Computed values

According to r2SCAN+rVV10, C2H3CuO2 (space group P21/m) has a cell volume (Z = 4) of 290.9 Å³.
At the GFN1-xTB (tight binding) level, wurtzite gallium monophosphide (space group P63mc) shows a conventional cell volume of 90.13 Å³ and a number of formula units Z of 2.
At the hybrid DFT (HSE06) level, Nb8Re (space group I4/mmm) shows a unit-cell volume of 312.6 Å³, a number of atoms in the cell of 18 and a volume per atom of 17.37 Å³.
According to rev-vdW-DF2, GeBiSb3S7 (space group P3m1) has a volume of the conventional unit cell (12 atoms) of 287.4 Å³.
At the DFT-PBE level, GeSiO4 (space group P63) shows a volume of the unit cell of 202.8 Å³ and a number of formula units Z of 2.
At the revTPSS level, MgCN2 (magnesium carbodiimide) (space group R-3m) shows a unit-cell volume (hexagonal axes) of 131.7 Å³ and a number of atoms in the cell of 12.
According to BEEF-vdW, RhNiAgAl3 (space group Amm2) has a unit cell volume of 169.7 Å³ and a number of formula units Z of 2.
At the DFT-PBE level, CdHgS2 (space group P3m1) shows a volume of the conventional unit cell of 105.9 Å³ and a number of formula units Z of 1.